Computed values

| Compound | Symmetry | System | Theory | Result |
|---|---|---|---|---|
| Ru2FeAl | R-3m, no. 166 | ruthenium-site manganese (Mn_Ru), 1 in every 16 substituted | r2SCAN | density of states within about 0.4 eV of the Fermi level 0.550 states/eV per atom; spin polarisation near the Fermi level -6.33 %; net spin moment of the cell 2.61 μB; largest spin moment on one atom 3.383 μB |
| Li5GaS4 | P21/m, no. 11 | - | HSE06 | lattice constant a 6.234 Å; lattice constant b 7.796 Å; lattice constant c 6.879 Å |